First-principles data

Crystal & Case & Theory & Remark & Result \\
\hline
interfacial Pt_Ni in NiAl(001)/GaAs(001) & 0.78×10¹⁴ cm⁻² & r2SCAN & an idealized interface; this method failed its lab check on Si and Ge & segregation energy (from the interior of NiAl) -0.15 eV; shift of the electron barrier (doped less clean) -0.02 eV \\
S in place of Sb at the interface of InAs on GaSb(001) & 1.33×10¹⁴ per cm² & r2SCAN & - & segregation energy (from the interior of GaSb) -0.32 eV \\
TiSi(001)/Si(111) contact with N dopant atoms on interfacial Si sites & 1.95×10¹⁴ cm⁻² & HSE06 & another sort of site lies lower; the contact is strongly strained; a lone dopant may differ; an idealized interface; the same calculation in r2SCAN failed its lab check & segregation energy (from the interior of Si) -1.71 eV; segregation energy (from the interior of TiSi) -1.23 eV; partition energy (inside TiSi less inside Si) -0.48 eV \\
Pt in place of Ti at the interface of TiGe2(010) on Ge(001) & 1.24×10¹⁴ per cm² & HSE06 & another sort of site lies lower; the contact is strongly strained; an idealized interface; the same calculation in r2SCAN failed its lab check & segregation energy (from the interior of TiGe2) -1.75 eV \\
platinum substitution for titanium at the TiSi(001)/Si(111) interface & 0.49×10¹⁴ cm⁻² & r2SCAN & another sort of site lies lower; the contact is strongly strained; an idealized interface; this method failed its lab check & segregation energy (from the interior of TiSi) -0.59 eV \\
platinum substitution for nickel at the NiGe(101)/Ge(111) interface & 1.79×10¹⁴ cm⁻² & HSE06 & an idealized interface; the same calculation in r2SCAN failed its lab check & segregation energy (from the interior of NiGe) -0.28 eV \\
Se_Si substitutional impurity at the NiSi$_2$(110)∥Si(110) interface & 1.59×10¹⁴ cm⁻² & r2SCAN & an idealized interface; this method failed its lab check & segregation energy (from the interior of Si) -1.18 eV; segregation energy (from the interior of NiSi2) -1.22 eV; partition energy (inside NiSi2 less inside Si) 0.05 eV; shift of the electron barrier (doped less clean) -0.11 eV \\
W in place of Ti at the interface of TiSi(111) on Si(001) & 1.12×10¹⁴ per cm² & HSE06 & an idealized interface; the same calculation in r2SCAN failed its lab check & segregation energy (from the interior of TiSi) -0.50 eV; shift of the electron barrier (doped less clean) -0.08 eV \\
interfacial Se_P in TiN(001)/InP(001) & 0.72×10¹⁴ cm⁻² & r2SCAN & the reference site may not be converged; an idealized interface; this method failed its lab check on Si and Ge & segregation energy (from the interior of InP) -1.13 eV \\